Simulation summary

Calculations on tetragonal VCr5Ge2 (P-4m2) with r2SCAN meta-GGA yield a bare intraband plasma frequency ħω_p of 4.26 eV, a lowest principal unscreened plasma frequency of 3.70 eV, a lowest plasmon energy of 22.18 eV, a localised surface plasmon Q factor (−ε1/ε2) for 633 nm light of 0.03, a solar absorptivity of the opaque material of 36 % and a visible transmittance T_vis at a film thickness of 10 nm of 11 %.

Calculations on Pt_i diffusion in zinc-blende ZnTe (neutral) with r2SCAN meta-GGA (remark: this method missed its lab check) yield a three-dimensional diffusion barrier of 0.55 eV.

With r²SCAN with HSE06 band edges, we obtain for C_As in tetragonal CuGa2AsSe2 (I-4m2) (in the growth limit that most favours this defect) a formation energy at the VBM for charge state 0 of 2.07 eV and a formation energy at the VBM for charge state -1 of 2.12 eV.

Calculations on monoclinic Sc8Co2Ru (C2/m) with r2SCAN meta-GGA yield a Sc 3d contribution to N(EF) in states per eV per Sc atom of 0.83, a Co 3d contribution to N(EF) in states per eV per Co atom of 0.50 and a Ru 4d contribution to N(EF) in states per eV per Ru atom of 0.17.

With r2SCAN meta-GGA, we obtain for Y5Sn3S (P63/mcm) a bulk modulus B0 of 73 GPa.

With SevenNet-0 (machine-learned potential), we obtain for the trigonal Sn2NiF6(10-10) surface (P-3) (15.2 Å thick) a surface energy γ of 0.14 J/m².

Calculations on PdPt7Bi2Sb2 (I4/mmm) with r2SCAN meta-GGA yield a N(EF) including spin-orbit coupling of 0.57 per eV per atom.

Calculations on N_Te in monoclinic BiSb7Te12 (C2/m) (8j, frac. coords. 0.03 0.38 0.35) with r²SCAN+rVV10 with HSE06 band edges yield an acceptor ionization energy (0/-1) of 0.00 eV and a transition level ε(0/-1) measured down from the CBM of 0.48 eV.

With HSE06 + SOC, we obtain for CB electrons in tetragonal Al2SbAs (P-4m2) a largest ratio of power factor to scattering time at 300 K with a thermopower of at least 100 μV/K in magnitude of 1.7 ×10¹⁰ W/(m K² s) and a largest ratio of power factor to scattering time at 600 K with a thermopower of at least 100 μV/K in magnitude of 9.9 ×10¹⁰ W/(m K² s).

Calculations on the Ti2GaC MAX phase(11-20) surface (4.6 Å thick) with GGA-PBEsol yield a DOS near EF (about ±0.2 eV) of 0.759 states/eV per atom.

With r2SCAN meta-GGA, we obtain for tetragonal BaIrZn2Al (P4/mmm) a ⟨ε2^inter⟩ (800–2500 nm) of 3.6.

With HSE06 hybrid DFT, we obtain for tetragonal CuHg2GaTe4 (I-42m) a calculated minimum vertical gap between the valence and conduction bands of 0.59 eV, a calculated band gap in the presence of spin-orbit coupling of 0.31 eV and a calculated Eg^dir (with SOC) of 0.31 eV.

Calculations on trigonal PbCdMnCl6 (P-31c) with r²SCAN+U+rVV10 yield a Vzz at the Pb nucleus of -0.185 ×10²¹ V/m², a ηQ(Pb) of 0.00, a Vzz at the Cd nucleus of 0.89 ×10²¹ V/m², a ηQ(Cd) of 0.00, a Vzz at the Mn nucleus of 0.039 ×10²¹ V/m² and a ηQ(Mn) of 0.00.

Calculations on MnGaMoO6 (P42nm) with r²SCAN+U yield a Vzz at the Mn nucleus of -2.66 ×10²¹ V/m², a ηQ(Mn) of 0.65, a magnitude of the Mn quadrupole coupling constant of 21.2 MHz, a highest Mn NQR frequency of 5.95 MHz, a Vzz at the Ga nucleus of 1.48 ×10²¹ V/m² and a ηQ(Ga) of 0.93.

Calculations on monoclinic ScSbSe3 (P2_1/m) with PET-OMAD-S+D3(BJ) (machine-learned potential) yield a lowest zone-center optical phonon frequency (negative if imaginary) of 48.46 1/cm.

With r²SCAN+rVV10, we obtain for triclinic C18H14HgN4S2 (P-1) a H 1s orbital occupancy per atom of 0.7, a hydrogen 1s band centre (filled states only, valence band top at zero) of -6.88 eV, a S 3p orbital occupancy per atom of 4.3 and a sulfur 3p band centre (filled states only, valence band top at zero) of -2.46 eV.

Calculations on tetragonal Bi2O2Se (I4/mmm) (at 10 GPa) with GGA-PBEsol yield a GH of 55.91 GPa, a Hill Young's modulus EH of 147.4 GPa, an elastic stiffness coefficient c11 of 215.8 GPa, an elastic stiffness coefficient c12 of 126.2 GPa and an elastic stiffness coefficient c13 of 87.06 GPa. When Bi2O2Se (I4/mmm) at ambient pressure is measured, the Young's modulus is 59.9 GPa.

With GGA-PBEsol, we obtain for a neutral In-on-Ti antisite in Ti2Ir2In (P4/mbm) (30-atom cell, from the pure elements) an E_f of 1.78 eV.

With r2SCAN meta-GGA, we obtain for YMgNi2 (Amm2) a Vzz at the Y nucleus of -4.42 ×10²¹ V/m², a ηQ(Y) of 0.13, a Vzz at the Mg nucleus of 0.53 ×10²¹ V/m², a ηQ(Mg) of 0.67, a magnitude of the Mg quadrupole coupling constant of 2.55 MHz and a highest Mg NQR frequency of 0.712 MHz.

With HSE06 hybrid DFT, we obtain for monoclinic HgZr(AsO4)2 (C2/m) a calculated minimum vertical gap between the valence and conduction bands of 4.96 eV, a calculated band gap in the presence of spin-orbit coupling of 4.71 eV and a calculated Eg^dir (with SOC) of 4.97 eV.

With r2SCAN meta-GGA, we obtain for monoclinic Ba5Nb5O14 (P2/m) a N(EF) of 0.26 per eV per atom.

With HSE06 hybrid DFT, we obtain for orthorhombic Y3AlS6 (Pnnm) a calculated minimum vertical gap between the valence and conduction bands of 1.65 eV and a calculated band gap in the presence of spin-orbit coupling of 1.62 eV.

Calculations on tetragonal Rb2HgO2 (I4/mmm) with HSE06 hybrid DFT yield a clamped-ion dielectric permittivity ε(∞) of 2.84, a refractive index of 1.68, a Δn of 0.211, a normal-incidence reflectance below the band gap of 0.065 and an electronic part of the polarisability (αel) of 11.0 Å³ per formula unit.

Calculations on orthorhombic Sr3Pt3Al2 (Pnma) with r2SCAN meta-GGA yield a Pt 5d orbital occupancy per atom of 9.3, an occupied Pt 5d band center relative to the Fermi level of -3.16 eV, an Al 3p orbital occupancy per atom of 2.4 and an occupied Al 3p band center relative to the Fermi level of -2.80 eV.

Calculations on hexagonal Hf6PdSb2 (P-62m) with r2SCAN meta-GGA yield a bare intraband plasma frequency ħω_p of 3.41 eV, a lowest principal unscreened plasma frequency of 1.52 eV, a lowest plasmon energy of 17.93 eV, a localised surface plasmon Q factor (−ε1/ε2) for 633 nm light of 0.10, a solar absorptivity of the opaque material of 44 % and a visible transmittance T_vis at a film thickness of 10 nm of 24 %.

With r²SCAN+rVV10, we obtain for orthorhombic RbSm2CuSe4 (Cmcm) a root-mean-square displacement of Rb along one axis at 0 K of 0.051 Å, a root-mean-square displacement of Sm along one axis at 0 K of 0.036 Å, a root-mean-square displacement of Cu along one axis at 0 K of 0.052 Å and a root-mean-square displacement of Se along one axis at 0 K of 0.043 Å.

Calculations on orthorhombic BaSrMgAs2 (Cmc2_1) with r²SCAN+rVV10 yield a calculated direct-gap volume deformation potential aV of -3.54 eV and a bulk modulus of 38.6 GPa.

Calculations on free holes in hexagonal CaCdGe (P-62m) with HSE06 + SOC yield a S at carrier concentration 1e+18 cm⁻³ and T = 900 K of -71 μV/K, a S at carrier concentration 1e+19 cm⁻³ and T = 900 K of -66 μV/K, a S at carrier concentration 1e+20 cm⁻³ and T = 900 K of -11 μV/K and a S at carrier concentration 1e+21 cm⁻³ and T = 900 K of 59 μV/K.

With G₀W₀@r²SCAN, we obtain for monoclinic K2Sn2S5 (C2/c) a calculated smallest vertical QP gap minus fundamental QP gap (G₀W₀ without e–h interaction) of 0.21 eV.

With r²SCAN+rVV10, we obtain for CuAu(101) on top of MgSiN2(010) (remark: this method failed its lab check) a W_sep of 1.56 J/m², a min(W_sep, 2γ_metal) of 1.56 J/m² and an angle of contact of 84 °.

Calculations on monoclinic Sc4N2Se3 (C2/m) with HSE06 hybrid DFT yield a calculated Eg of 2.29 eV.

With HSE06 hybrid DFT, we obtain for triclinic V6O11F (P1) a magnitude of the largest V magnetic moment within atomic spheres of 1.47 μ_B.